Computed values

MoBO₃ (space group R3̄c, rhombohedral)
functional: a learned potential, quasi-harmonic to first order, at constant pressure, without any electrons' part, on a structure that the potential relaxed and DFT didn't
MLIP-predicted specific heat at constant pressure at 300 K: 76.5 J/(mol K)

La₂Y₂Pt₃ (space group I2₁3, cubic)
functional: r²SCAN
E_hull: 43 meV atom⁻¹
atomisation energy per atom: 5.86 eV/atom
DOS(EF): 0.79 per eV per atom
Sommerfeld parameter γ from the bare DOS at EF: 12.95 mJ/(mol K²)
theoretical density: 9.69 g/cc
E_form (SOC): -1.106 eV/atom

Pt₇I₈Br₆ (space group Cmce, orthorhombic)
functional: r²SCAN+rVV10, harmonic, at constant volume
harmonic heat capacity at 298 K by r2SCAN: 506 J/(mol K)

Ta₅Pt₃ (space group Cmmm, orthorhombic)
functional: r²SCAN
E_hull: 80 meV atom⁻¹
atomisation energy per atom: 7.60 eV/atom
DOS(EF): 0.73 per eV per atom
Sommerfeld parameter γ from the bare DOS at EF: 13.76 mJ/(mol K²)
theoretical density: 18.47 g/cc
E_form (SOC): -0.499 eV/atom

Fe₃Ni₂ (space group Pmna, orthorhombic)
functional: r²SCAN
E_hull: 77 meV atom⁻¹
atomisation energy per atom: 4.67 eV/atom
DOS(EF): 0.62 per eV per atom
Sommerfeld parameter γ from the bare DOS at EF: 7.35 mJ/(mol K²)
theoretical density: 8.30 g/cc

La2ZnSi2 (space group P4/mbm)
functional: r²SCAN
E_hull: 131 meV atom⁻¹
atomisation energy per atom: 4.36 eV/atom
DOS(EF): 0.47 per eV per atom
Sommerfeld parameter γ from the bare DOS at EF: 5.50 mJ/(mol K²)
theoretical density: 5.48 g/cc

Mg6NiAg5 (space group Immm)
functional: r²SCAN
E_hull: 28 meV atom⁻¹
atomisation energy per atom: 2.61 eV/atom
DOS(EF): 0.33 per eV per atom
Sommerfeld parameter γ from the bare DOS at EF: 9.5 mJ/(mol K²)
theoretical density: 5.94 g/cc

Y₂Ir₅P₂ (space group P4/mmm, tetragonal)
functional: r²SCAN
E_hull: 11 meV atom⁻¹
atomisation energy per atom: 6.59 eV/atom
DOS(EF): 0.30 per eV per atom
Sommerfeld parameter γ from the bare DOS at EF: 6.30 mJ/(mol K²)
theoretical density: 13.75 g/cc
E_form (SOC): -0.942 eV/atom

CrV₂WN₄ (space group P6̄m2, hexagonal), uniaxial strain ε = +3% along [0001]
functional: PBEsol+DMFT
Sommerfeld coefficient γ: 18.344 mJ/(mol K²)

Ba3Ca13 (space group Amm2)
functional: r²SCAN
E_hull: 24 meV atom⁻¹
atomisation energy per atom: 2.05 eV/atom
DOS(EF): 0.96 per eV per atom
Sommerfeld parameter γ from the bare DOS at EF: 36.2 mJ/(mol K²)
theoretical density: 2.06 g/cc

antiperovskite La₃InN
functional: r²SCAN+rVV10
E_hull: 0.0 meV atom⁻¹
atomisation energy per atom: 5.09 eV/atom
DOS(EF): 0.44 per eV per atom
Sommerfeld parameter γ from the bare DOS at EF: 5.20 mJ/(mol K²)
theoretical density: 6.76 g/cc
measured: density 6.821 g/cm³ (cubic, calculated from X-ray lattice parameter)

Ga₂V₂O₇ (space group C2/c, monoclinic)
functional: r²SCAN+U
heat capacity at constant volume (50 K): 30 J/(mol K)
heat capacity at constant volume (100 K): 80 J/(mol K)
heat capacity at constant volume (200 K): 157 J/(mol K)
heat capacity at constant volume (298 K): 202 J/(mol K)
heat capacity at constant volume (600 K): 251 J/(mol K)
heat capacity at constant volume (1000 K): 265 J/(mol K)

Ag₃PdF₈ (space group R3̄m, rhombohedral)
functional: r²SCAN
E_hull: 0.0 meV atom⁻¹
atomisation energy per atom: 3.06 eV/atom
DOS(EF): 0.37 per eV per atom
Sommerfeld parameter γ from the bare DOS at EF: 10.3 mJ/(mol K²)
theoretical density: 5.88 g/cc

BaAu2Zn5 (space group Immm)
functional: r²SCAN
E_hull: 84 meV atom⁻¹
atomisation energy per atom: 2.35 eV/atom
DOS(EF): 0.42 per eV per atom
Sommerfeld parameter γ from the bare DOS at EF: 7.84 mJ/(mol K²)
theoretical density: 8.89 g/cc
E_form (SOC): -0.332 eV/atom

Sc2Co2RuIr (space group C2/m)
functional: PBEsol+DMFT
Sommerfeld coefficient γ: 29.088 mJ/(mol K²)

2H-AuAlO₂
functional: PBEsol
entropy at 298.15 K: 75.76 J/(mol K)

NiPtBi₆ (space group C2/m, monoclinic)
functional: r²SCAN+rVV10
E_hull: 34 meV atom⁻¹
atomisation energy per atom: 3.36 eV/atom
DOS(EF): 0.55 per eV per atom
Sommerfeld parameter γ from the bare DOS at EF: 10.40 mJ/(mol K²)
theoretical density: 11.01 g/cc
E_form (SOC): -0.015 eV/atom

Y2IrAuC (space group P4/mmm)
functional: r²SCAN
E_hull: 0.0 meV atom⁻¹
atomisation energy per atom: 6.09 eV/atom
DOS(EF): 0.30 per eV per atom
Sommerfeld parameter γ from the bare DOS at EF: 3.55 mJ/(mol K²)
theoretical density: 10 g/cc
E_form (SOC): -0.811 eV/atom

Zr3MoRh2 (space group P-3m1)
functional: r²SCAN
E_hull: 13 meV atom⁻¹
atomisation energy per atom: 6.20 eV/atom
DOS(EF): 0.56 per eV per atom
Sommerfeld parameter γ from the bare DOS at EF: 7.92 mJ/(mol K²)
theoretical density: 8.95 g/cc

RhTi₆N₄ (space group Cmcm, orthorhombic)
functional: r²SCAN
E_hull: 28 meV atom⁻¹
atomisation energy per atom: 6.40 eV/atom
DOS(EF): 0.50 per eV per atom
Sommerfeld parameter γ from the bare DOS at EF: 12.9 mJ/(mol K²)
theoretical density: 5.99 g/cc

Rh2Cu (space group P-3m1)
functional: r²SCAN
E_hull: 48 meV atom⁻¹
atomisation energy per atom: 4.88 eV/atom
DOS(EF): 1.00 per eV per atom
Sommerfeld parameter γ from the bare DOS at EF: 7.05 mJ/(mol K²)
theoretical density: 11.35 g/cc

(100)-oriented PdCo₂Ge₂ surface (space group P4/mbm, tetragonal), 10.2 Å slab
functional: PBEsol+DMFT
Sommerfeld coefficient γ: 21.895 mJ/(mol K²)

Sc₂RuPt (space group Fm3̄m, cubic)
functional: r²SCAN
E_hull: 16 meV atom⁻¹
atomisation energy per atom: 6.03 eV/atom
DOS(EF): 0.23 per eV per atom
Sommerfeld parameter γ from the bare DOS at EF: 2.16 mJ/(mol K²)
theoretical density: 9.54 g/cc
E_form (SOC): -1.017 eV/atom

LaCoSi₂ (space group Cmcm, orthorhombic)
functional: r²SCAN
E_hull: 26 meV atom⁻¹
atomisation energy per atom: 5.18 eV/atom
DOS(EF): 0.48 per eV per atom
Sommerfeld parameter γ from the bare DOS at EF: 4.52 mJ/(mol K²)
theoretical density: 5.87 g/cc

NbFeGe (space group Amm2, orthorhombic)
functional: r²SCAN
E_hull: 19 meV atom⁻¹
atomisation energy per atom: 5.34 eV/atom
DOS(EF): 0.52 per eV per atom
Sommerfeld parameter γ from the bare DOS at EF: 3.66 mJ/(mol K²)
theoretical density: 8.36 g/cc

La₂PdPtSb₂ (space group P3m1, trigonal)
functional: r²SCAN+rVV10
E_hull: 1 meV atom⁻¹
atomisation energy per atom: 5.40 eV/atom
DOS(EF): 0.17 per eV per atom
Sommerfeld parameter γ from the bare DOS at EF: 2.40 mJ/(mol K²)
theoretical density: 9.07 g/cc
E_form (SOC): -1.281 eV/atom

MnPt₂ (space group I4₁/amd, tetragonal)
functional: r²SCAN
heat capacity at constant volume (50 K): 25.5 J/(mol K)
heat capacity at constant volume (100 K): 52.5 J/(mol K)
heat capacity at constant volume (200 K): 68.1 J/(mol K)
heat capacity at constant volume (298 K): 71.7 J/(mol K)
heat capacity at constant volume (600 K): 74.1 J/(mol K)
heat capacity at constant volume (1000 K): 74.4 J/(mol K)

amorphous 43.4HfO₂-16.4Al₂O₃-15.1La₂O₃-25TiO₂ (mol%)
functional: r²SCAN+rVV10
remark: a learned potential made the glass
phonon entropy at 300 K: 2.35 k_B per atom
E_ZPE: 70.7 meV atom⁻¹

FeB (space group I4₁/amd, tetragonal)
functional: r²SCAN
E_hull: 8 meV atom⁻¹
atomisation energy per atom: 5.69 eV/atom
DOS(EF): 0.42 per eV per atom
Sommerfeld parameter γ from the bare DOS at EF: 1.98 mJ/(mol K²)
theoretical density: 6.78 g/cc
measured: FeB (Pnma): Sommerfeld coefficient 10.33 mJ/(mol K²); FeB (orthorhombic, Pnma): density 6.7 g/cm³

Sr₅Mg₃ (space group P6₃/mcm, hexagonal)
functional: r²SCAN
E_hull: 69 meV atom⁻¹
atomisation energy per atom: 1.76 eV/atom
DOS(EF): 0.84 per eV per atom
Sommerfeld parameter γ from the bare DOS at EF: 15.92 mJ/(mol K²)
theoretical density: 2.44 g/cc

Fe2Al9 (space group P21/c)
functional: PBEsol+DMFT
Sommerfeld coefficient γ: 16.71 mJ/(mol K²)

Y₃AgIn₃ (space group C2/m, monoclinic)
functional: r²SCAN
E_hull: 18 meV atom⁻¹
atomisation energy per atom: 3.76 eV/atom
DOS(EF): 0.59 per eV per atom
Sommerfeld parameter γ from the bare DOS at EF: 9.73 mJ/(mol K²)
theoretical density: 6.47 g/cc